First-principles data

| Formula | Space group | Theory | Result |
|---|---|---|---|
| LaVO3 | Imma | PET-OMat-S (machine-learned potential) | cell volume V 251.5 Å³; number of atoms in the cell 20; volume per atom 12.57 Å³ |
| monoclinic BaGeAs2O8 | #12 | PBEsol | cell volume V (24 atoms) 334.4 Å³ |
| monoclinic elemental selenium | #15 | r2SCAN+D3 | cell volume 294.6 Å³; number of atoms in the cell 12 |
| NaTiO(PO4) | P21/c | r2SCAN | cell volume V (Z = 4) 361.0 Å³ |
| triclinic Cu2ZnSiTe4 | #1 | PBEsol | conventional cell volume 415.4 Å³; number of atoms in the cell 16 |
| hexagonal PtPd3 | #187 | r2SCAN | cell volume (Z = 1) 60.09 Å³ |
| monoclinic VWNbO6 | #8 | PBE | volume of the conventional unit cell 212.7 Å³; number of formula units Z 2 |
| tetragonal La2AuGa12 | #125 | r2SCAN | cell volume V 605.4 Å³; number of atoms in the cell 30; volume per atom 20.18 Å³ |
| tetragonal uranium nitride chloride | #129 | r2SCAN | volume of the unit cell (Z = 2) 111.1 Å³ |
| rhombohedral CuO2Br | #166 | MACE-MPA-0 (machine-learned potential) | unit-cell volume (hexagonal axes) 163.7 Å³; number of atoms in the cell 12 |
| tetragonal Mn8In | #139 | MACE-MPA-0 (machine-learned potential) | conventional cell volume 222.0 Å³; number of atoms in the cell 18 |
| tetragonal Na2ZnSiSe4 | #121 | r2SCAN | volume of the unit cell 362.7 Å³; number of atoms in the cell 16 |
| rhombohedral BaPbZr2O6 | #146 | HSE06 | unit-cell volume (hexagonal axes, Z = 3) 497.5 Å³ |
| tetragonal Ba2PbSrO4 | #123 | LDA | unit cell volume (Z = 1) 147.3 Å³ |
| monoclinic YSc3In2N6 | #12 | PBEsol | cell volume V (Z = 2) 292.2 Å³ |
| orthorhombic TiVRuSi2 | #26 | PET-OMat-S (machine-learned potential) | unit cell volume (Z = 2) 141.5 Å³; volume per atom 14.15 Å³ |